Computed values

compound	space group	method	result
CuAu₈Al₂	P-1	r2SCAN	average Bader volume of Cu 12.0 Å^3; average Bader volume of Au 20.4 Å^3; average Bader volume of Al 5.9 Å^3
Ca4RhAu2	R-3m	r2SCAN	average Bader volume of Ca 15.2 Å^3; average Bader volume of Rh 30.3 Å^3; average Bader volume of Au 43.2 Å^3